At the optB88-vdW level, Hf₂Rh₂GaAl (P6̄m2) (remark: doubtful: it includes the strain energy of another functional's geometry) shows a formation energy of -0.74 eV per atom.